At the DFT (r2SCAN) level, tetragonal ScTi$_3$Zn$_4$ (P4/mmm, #123) shows a distance to the convex hull of 37 meV/atom, a cohesive energy (E$_{coh}$) of 3.26 eV atom⁻¹, a DOS at the Fermi level of 0.33 per eV per atom, a Sommerfeld parameter γ from the bare DOS at E$_F$ of 6.16 mJ/(mol K²) and a crystal density of 5.77 g/cm^3.
At the DFT (r2SCAN) level, tetragonal CrIrNV$_2$ (P4/mmm, #123) shows a distance to the convex hull of 102 meV/atom, a cohesive energy (E$_{coh}$) of 5.63 eV atom⁻¹, a DOS at the Fermi level of 0.61 per eV per atom, a Sommerfeld parameter γ from the bare DOS at E$_F$ of 7.20 mJ/(mol K²), a crystal density of 10.16 g/cm^3 and a ΔE$_f$ with SOC of -0.684 eV atom⁻¹.
According to r2SCAN+U, Co5AlO8 (R-3m) has a vibrational entropy at 50 K of 4 J/(mol K), a vibrational entropy at 100 K of 28 J/(mol K), a vibrational entropy at 200 K of 106 J/(mol K), a vibrational entropy at 298 K of 188 J/(mol K), a vibrational entropy at 600 K of 385 J/(mol K) and a vibrational entropy at 1000 K of 553 J/(mol K).
According to DFT (r2SCAN), BeCdSi2P4 (I-4, No. 82) has a vibrational entropy at 50 K of 12.0 J/(mol K), a vibrational entropy at 100 K of 43.2 J/(mol K), a vibrational entropy at 200 K of 111.2 J/(mol K), a vibrational entropy at 298 K of 169.6 J/(mol K), a vibrational entropy at 600 K of 293.6 J/(mol K) and a vibrational entropy at 1000 K of 392.0 J/(mol K).
At the PBEsol+DMFT level, O3-CoO$_2$ shows a Sommerfeld coefficient γ of 20.586 mJ/(mol K²).
According to DFT (r2SCAN), orthorhombic Al$_4$CrZr (Pmma, #51) has a distance to the convex hull of 245 meV/atom, a cohesive energy (E$_{coh}$) of 4.11 eV atom⁻¹, a DOS at the Fermi level of 0.39 per eV per atom, a Sommerfeld parameter γ from the bare DOS at E$_F$ of 5.52 mJ/(mol K²) and a crystal density of 4.14 g/cm^3.
According to PBEsol, harmonic, at constant volume, tetragonal MnSnTe$_4$Tl$_2$ (I$\bar{4}$2m, #121) has a harmonic C$_v$(298 K) from PBEsol of 196.0 J/(mol K).
At the DFT (r2SCAN) level, tetragonal InZr$_3$ (I4/mmm, #139) shows a distance to the convex hull of 23 meV/atom, a cohesive energy (E$_{coh}$) of 5.14 eV atom⁻¹, a DOS at the Fermi level of 0.85 per eV per atom, a Sommerfeld parameter γ from the bare DOS at E$_F$ of 8.04 mJ/(mol K²) and a crystal density of 7.16 g/cm^3.
According to r2SCAN+rVV10, trigonal Cu$_2$Sb$_4$Sr$_3$Zn$_2$ (P$\bar{3}$m1, #164) has a distance to the convex hull of 0.0 meV/atom, a cohesive energy (E$_{coh}$) of 3.33 eV atom⁻¹, a DOS at the Fermi level of 0.02 per eV per atom, a Sommerfeld parameter γ from the bare DOS at E$_F$ of 0.7 mJ/(mol K²), a crystal density of 5.81 g/cm^3 and a ΔE$_f$ with SOC of -0.724 eV atom⁻¹.
At the r2SCAN+rVV10 level, tetragonal ordered FeSe$_{0.5}$S$_{0.5}$ (P4mm, #99) shows a vibrational entropy at 50 K of 6.8 J/(mol K), a vibrational entropy at 100 K of 19.8 J/(mol K), a vibrational entropy at 200 K of 43.8 J/(mol K), a vibrational entropy at 298 K of 61.2 J/(mol K), a vibrational entropy at 600 K of 94.4 J/(mol K) and a vibrational entropy at 1000 K of 119.6 J/(mol K).
According to r2SCAN+rVV10, CsTlBr4 (P212121) has a vibrational entropy at 50 K of 91.2 J/(mol K), a vibrational entropy at 100 K of 171.6 J/(mol K), a vibrational entropy at 200 K of 267.0 J/(mol K), a vibrational entropy at 298 K of 325.2 J/(mol K), a vibrational entropy at 600 K of 428.4 J/(mol K) and a vibrational entropy at 1000 K of 504.6 J/(mol K).
At the DFT (r2SCAN) level, orthorhombic Mn$_2$Ni$_3$Pd$_3$ (Pmmm, #47) shows a distance to the convex hull of 74 meV/atom, a cohesive energy (E$_{coh}$) of 4.33 eV atom⁻¹, a DOS at the Fermi level of 0.57 per eV per atom, a Sommerfeld parameter γ from the bare DOS at E$_F$ of 10.72 mJ/(mol K²) and a crystal density of 9.58 g/cm^3.
According to DFT (r2SCAN), La4ScAg3 (Pmmm) has a distance to the convex hull of 56 meV/atom, a cohesive energy (E$_{coh}$) of 3.69 eV atom⁻¹, a DOS at the Fermi level of 0.95 per eV per atom, a Sommerfeld parameter γ from the bare DOS at E$_F$ of 17.92 mJ/(mol K²) and a crystal density of 6.74 g/cm^3.
At the PBEsol+DMFT level, BaLaCoS4 (I4mm) shows a Sommerfeld coefficient γ of 8.687 mJ/(mol K²).
At the a learned potential, harmonic, on a structure that the potential relaxed and DFT didn't level, orthorhombic BaCu$_4$Pr$_3$ (Pmmm, #47) (element: Ba) shows an ω$_{upper}$/ω$_{lower}$ of the lowest phonon gap (MLIP, 1 if none) of 1.07, a ZPE (MLIP) of 19.2 meV/atom, a vibrational entropy at 298 K by a learned potential of 365.6 J/(mol K), a centroid of the Ba partial VDOS from a machine-learned force field (MLFF) of 58 cm-1 and a √⟨u²⟩ per Cartesian direction for Ba at T = 298 K (machine-learned force field) of 0.159 Å.
According to DFT (r2SCAN), monoclinic Au$_8$Ga$_3$La$_3$ (C2/m, #12) has a distance to the convex hull of 23 meV/atom, a cohesive energy (E$_{coh}$) of 4.13 eV atom⁻¹, a DOS at the Fermi level of 0.46 per eV per atom, a Sommerfeld parameter γ from the bare DOS at E$_F$ of 15.3 mJ/(mol K²), a crystal density of 12.35 g/cm^3 and a ΔE$_f$ with SOC of -0.745 eV atom⁻¹.